{"formula": "CO2W2", "sg": "No. 194", "xc": "r2SCAN", "magnetic moment per formula unit [μB]": 0.00}
{"formula": "Cs2NiPuO6", "sg": "P-3m1", "xc": "r2SCAN+U", "magnetic moment per formula unit [μB]": 0.00}
{"formula": "PdCoNi2", "sg": "F-43m", "xc": "AM05", "remark": "another spin order may be lower", "magnetic moment per formula unit [μB]": 3.39}
{"formula": "BaGa6Y2", "sg": "No. 191", "xc": "PBE", "magnetic moment per formula unit [μB]": 0.00}
{"formula": "LaNd2Ta3O12", "sg": "Cmc21", "xc": "r2SCAN+rVV10", "remark": "4f moments left out", "magnetic moment per formula unit [μB]": 0.00}
{"formula": "AuLiSe", "sg": "No. 67", "xc": "r2SCAN+rVV10", "magnetic moment per formula unit [μB]": 0.00}
{"formula": "Ti7FeN2", "sg": "Fm-3m", "xc": "rMS-RPBEl", "remark": "not the ground state", "magnetic moment per formula unit [μB]": 1.73}
{"formula": "CoNpO6Pt", "sg": "No. 163", "xc": "r2SCAN+U", "magnetic moment per formula unit [μB]": 4.00}